Computed values

FeAlO4 (space group I41md)
functional: r²SCAN+U
unit-cell volume (Z = 4): 216.7 Å³